Calculated properties

r2SCAN run on GaScZr (P63/mmc) finished: Ga 4p orbital occupancy per atom = 2.7, centroid of the occupied Ga 4p PDOS (E_F = 0) = -1.90 eV
r2SCAN+rVV10 run on Br6CuFr2Tl (Fm-3m) finished: Tl 6s orbital occupancy per atom = 1.4, centroid of the occupied Tl 6s PDOS (E_F = 0) = -5.41 eV, Tl 6p orbital occupancy per atom = 1.3, Cu 3d orbital occupancy per atom = 9.6, centroid of the occupied Cu 3d PDOS (E_F = 0) = -1.78 eV, Br 4p orbital occupancy per atom = 5.5
r2SCAN run on CoFe5 (C2/m) finished: Fe 3d orbital occupancy per atom = 6.8, centroid of the occupied Fe 3d PDOS (E_F = 0) = -2.42 eV, Co 3d orbital occupancy per atom = 7.8, centroid of the occupied Co 3d PDOS (E_F = 0) = -2.51 eV
r2SCAN run on Sr2CaMg3Sn4 (P-4m2) finished: Sn 5s orbital occupancy per atom = 1.7, centroid of the occupied Sn 5s PDOS (E_F = 0) = -7.03 eV, Sn 5p orbital occupancy per atom = 4.0, centroid of the occupied Sn 5p PDOS (E_F = 0) = -1.77 eV
r2SCAN run on Ca3Zn2Ge4 (C2/m) finished: Zn 3d orbital occupancy per atom = 10, centroid of the occupied Zn 3d PDOS (E_F = 0) = -7.85 eV, Ge 4s orbital occupancy per atom = 1.6, centroid of the occupied Ge 4s PDOS (E_F = 0) = -8.74 eV, Ge 4p orbital occupancy per atom = 3.7, centroid of the occupied Ge 4p PDOS (E_F = 0) = -2.76 eV
r2SCAN+U run on Sr4CoRuO8 (Cmmm) finished: Co 3d orbital occupancy per atom = 6.8, Co 3d-band center vs. VBM (occupied states) = -5.07 eV, Ru 4d orbital occupancy per atom = 5.6, Ru 4d-band center vs. VBM (occupied states) = -4.24 eV, O 2p orbital occupancy per atom = 5.2, O 2p-band center vs. VBM (occupied states) = -2.51 eV
r2SCAN+U run on Cd3O24P6V4 (P-1) finished: O 2p orbital occupancy per atom = 5.1, O 2p-band center vs. VBM (occupied states) = -4.33 eV
r2SCAN run on PdRhSnZn (F-43m) finished: Rh 4d orbital occupancy per atom = 8.7, centroid of the occupied Rh 4d PDOS (E_F = 0) = -2.57 eV, Pd 4d orbital occupancy per atom = 9.4, centroid of the occupied Pd 4d PDOS (E_F = 0) = -3.72 eV, Zn 3d orbital occupancy per atom = 10, centroid of the occupied Zn 3d PDOS (E_F = 0) = -7.76 eV
r2SCAN run on MgAl(HPO4)(PO4)·2H2O (P21) finished: Al 3p orbital occupancy per atom = 0.7, Al 3p-band center vs. VBM (occupied states) = -4.71 eV, H 1s orbital occupancy per atom = 0.4, H 1s-band center vs. VBM (occupied states) = -6.61 eV, P 3p orbital occupancy per atom = 1.1, P 3p-band center vs. VBM (occupied states) = -5.06 eV
r2SCAN+rVV10 run on Cs2Na2Te4Ti (C222) finished: Cs 5p orbital occupancy per atom = 6.0, Cs 5p-band center vs. VBM (occupied states) = -8.67 eV, Ti 3d orbital occupancy per atom = 2.7, Ti 3d-band center vs. VBM (occupied states) = -1.59 eV, Te 5s orbital occupancy per atom = 1.8, Te 5s-band center vs. VBM (occupied states) = -10.05 eV
r2SCAN run on Cs2BaPa2O7 (I4/mmm) finished: Pa 5f orbital occupancy per atom = 1.5, Pa 5f-band center vs. VBM (occupied states) = -1.70 eV, O 2p orbital occupancy per atom = 4.8, O 2p-band center vs. VBM (occupied states) = -1.89 eV
r2SCAN run on InIr2Nb2 (P4/mbm) finished: In 5p orbital occupancy per atom = 2.3, centroid of the occupied In 5p PDOS (E_F = 0) = -3.61 eV
r2SCAN+U run on Mn4O7F (P21) finished: Mn 3d orbital occupancy per atom = 4.8, centroid of the occupied Mn 3d PDOS (E_F = 0) = -4.67 eV, O 2p orbital occupancy per atom = 4.9, centroid of the occupied O 2p PDOS (E_F = 0) = -3.80 eV, F 2p orbital occupancy per atom = 5.6, centroid of the occupied F 2p PDOS (E_F = 0) = -5.87 eV
r2SCAN run on Co6Mn6Y (Immm) finished: Y 4d orbital occupancy per atom = 2.4, centroid of the occupied Y 4d PDOS (E_F = 0) = -2.61 eV, Mn 3d orbital occupancy per atom = 5.6, centroid of the occupied Mn 3d PDOS (E_F = 0) = -2.95 eV, Co 3d orbital occupancy per atom = 7.8, centroid of the occupied Co 3d PDOS (E_F = 0) = -2.41 eV
r2SCAN run on Hf2Mo4Ga3C3 (C2/c) finished: Ga 4p orbital occupancy per atom = 2.2, centroid of the occupied Ga 4p PDOS (E_F = 0) = -3.48 eV, C 2p orbital occupancy per atom = 3.1, centroid of the occupied C 2p PDOS (E_F = 0) = -5.10 eV
r2SCAN+rVV10 run on Ba6Br3IPt2 (C2/m) finished: Ba 5p orbital occupancy per atom = 5.9, centroid of the occupied Ba 5p PDOS (E_F = 0) = -14.60 eV, Pt 5d orbital occupancy per atom = 9.5, centroid of the occupied Pt 5d PDOS (E_F = 0) = -3.14 eV, I 5p orbital occupancy per atom = 5.7, centroid of the occupied I 5p PDOS (E_F = 0) = -5.55 eV
r2SCAN run on Ga7La3Pt4 (C2/m) finished: Ga 4s orbital occupancy per atom = 1.1, centroid of the occupied Ga 4s PDOS (E_F = 0) = -6.42 eV, Ga 4p orbital occupancy per atom = 2.0, centroid of the occupied Ga 4p PDOS (E_F = 0) = -3.23 eV
r2SCAN+U run on O13P3W2 (P-1) finished: W 5d orbital occupancy per atom = 3.2, W 5d-band center vs. VBM (occupied states) = -5.57 eV, P 3p orbital occupancy per atom = 1.0, P 3p-band center vs. VBM (occupied states) = -7.30 eV, O 2p orbital occupancy per atom = 4.9, O 2p-band center vs. VBM (occupied states) = -4.75 eV
r2SCAN+rVV10 run on AlBa2Se5Sn (Cmc21) finished: Ba 5p orbital occupancy per atom = 6.0, centroid of the occupied Ba 5p PDOS (E_F = 0) = -13.03 eV, Al 3p orbital occupancy per atom = 1.7, Sn 5s orbital occupancy per atom = 1.6, centroid of the occupied Sn 5s PDOS (E_F = 0) = -6.37 eV, Sn 5p orbital occupancy per atom = 1.9
r2SCAN run on Y2Mg2Cu (Ibam) finished: Y 4d orbital occupancy per atom = 2.4, centroid of the occupied Y 4d PDOS (E_F = 0) = -1.28 eV, Cu 3d orbital occupancy per atom = 9.8, centroid of the occupied Cu 3d PDOS (E_F = 0) = -3.35 eV
r2SCAN run on Ag4Dy3Sn4 (Immm) finished: Dy 5d orbital occupancy per atom = 2.2, centroid of the occupied Dy 5d PDOS (E_F = 0) = -2.26 eV, Ag 4d orbital occupancy per atom = 9.8, centroid of the occupied Ag 4d PDOS (E_F = 0) = -5.39 eV, Sn 5s orbital occupancy per atom = 1.4, centroid of the occupied Sn 5s PDOS (E_F = 0) = -7.90 eV
r2SCAN run on Au4Pd7Sc (P-1) finished: Sc 3d orbital occupancy per atom = 1.6, centroid of the occupied Sc 3d PDOS (E_F = 0) = -2.92 eV, Pd 4d orbital occupancy per atom = 9.4, centroid of the occupied Pd 4d PDOS (E_F = 0) = -2.40 eV, Au 5d orbital occupancy per atom = 9.7, centroid of the occupied Au 5d PDOS (E_F = 0) = -4.27 eV
r2SCAN run on AlFe3Ni4 (I4/mmm) finished: Fe 3d orbital occupancy per atom = 6.7, centroid of the occupied Fe 3d PDOS (E_F = 0) = -3.24 eV, Ni 3d orbital occupancy per atom = 8.8, centroid of the occupied Ni 3d PDOS (E_F = 0) = -2.51 eV, Al 3p orbital occupancy per atom = 2.7, centroid of the occupied Al 3p PDOS (E_F = 0) = -4.36 eV
r2SCAN+U run on O7RaRb2U2 (I4/mmm) finished: O 2p orbital occupancy per atom = 4.8, O 2p-band center vs. VBM (occupied states) = -2.75 eV